Simulation summary

Calculations on PbIn2Cl4 (Pbam) with r2SCAN+rVV10 yield a theoretical least direct gap of 2.45 eV and a theoretical band gap with spin-orbit coupling of 2.14 eV.
With B1WC, we obtain for Ba4SSe3 (Cmmm) a theoretical smallest direct gap of 2.912 eV.
Calculations on the dilute limit of P doping in α-zirconium monosilicide with r²SCAN (remark: it replaces Si; with a chemical potential of -1.24 eV for the replaced atom) yield a heat of solution from its element of -1.62 eV.
Calculations on ScMn2Pt9 (P4/mmm) with r²SCAN yield a site moments (Sc) of -0.04 μB and a site moments (Mn) of 4.07 μB.
With MACE-MPA-0 (machine-learned potential), we obtain for Sc4Sb3Se (Cmmm) a lowest optical phonon at the zone centre (negative if imaginary) of 62.37 cm⁻¹.
Calculations on Na2YRu4P4 (I4/mmm) (face: (0 0 1)) with r²SCAN yield a share of the equilibrium shape on {001} of 65 %.
Calculations on the (100) surface of YNiGe (Pnma) (ending in Y over NiGe) with r²SCAN yield a surface energy of 1.6 J/m2.
With HSE, we obtain for C14H14BrNO4 (P21) a theoretical least direct gap of 3.47 eV and a theoretical band gap with spin-orbit coupling of 3.45 eV.